Computed values

We ran HSE06+D3 on Rb2YBiS4 in P2/m, monoclinic and found that its total spin moment is 0.00 μB per formula unit.